First-principles data

TiGeO4 (space group F-43m)
functional: rigid-ion Morse (force field)
remark: doubtful: the cell and its end members may not have kept one structure
energy of mixing from TiO2 and GeO2 in the Fd-3m structure: 0.767 meV/atom